Formula & Space group & Theory & Remark & Result \\
\hline
NiSbTe & Pmn2$_1$ & r2SCAN+SOC & - & cell volume 132.3 Å³; number of formula units Z 2 \\
alpha-LaS2 & P21/c & r2SCAN+rVV10 & - & cell volume 276.5 Å³; number of formula units Z 4; volume per atom 23.04 Å³ \\
Ta$_2$Co$_3$NiSi$_4$ & C222 & SevenNet-l3i5 (machine-learned potential) & - & unit cell volume (Z = 2) 255.1 Å³; volume per atom 12.76 Å³ \\
Cd$_2$Hg$_3$Se$_2$Te$_3$ & Cm & PBE & - & volume of the conventional unit cell 678.6 Å³; number of formula units Z 2 \\
In4TeSe2S & P3m1 & PBE+D3(BJ) & - & unit cell volume 239.0 Å³; number of formula units Z 1 \\
HfGeTe$_4$ & Cmc2$_1$ & r2SCAN+rVV10 & - & volume of the unit cell 711.8 Å³; number of formula units Z 4 \\
PtRhNiAl$_3$ & P4mm & r2SCAN & - & unit cell volume (Z = 1) 78.81 Å³ \\
ScGa$_2$ & P2$_1$/m & HISS & - & volume of the conventional unit cell (6 atoms) 110.0 Å³ \\
Au$_2$In & P6$_3$/mmc & vdW-DF-C09 & - & cell volume V (Z = 2) 113.1 Å³ \\
TiCr2 & Fd-3m & PET-OMat-S (machine-learned potential) & - & unit cell volume 322.2 Å³; number of atoms in the cell 24; volume per atom 13.42 Å³ \\
Ba$_2$IrO$_4$ & I4/mmm & r2SCAN & - & unit cell volume (14 atoms) 216.1 Å³ \\
Li$_3$AgTe & P6$_3$/m & r2SCAN & - & unit-cell volume 225.2 Å³; number of atoms in the cell 10; volume per atom 22.52 Å³ \\
orthorhombic perovskite BTO & - & rigid-ion Morse (force field) & doubtful & volume of the unit cell (Z = 2) 128.2 Å³ \\
C$_8$H$_2$F$_4$O$_4$ & C2/m & rVV10 & - & cell volume (Z = 2) 420.2 Å³ \\
Sn2GeSi5 & P3m1 & PBEsol & - & cell volume 378.1 Å³; number of formula units Z 2 \\
Mn$_6$Al$_9$Si & P4/mmm & r2SCAN & - & conventional cell volume (16 atoms) 221.4 Å³ \\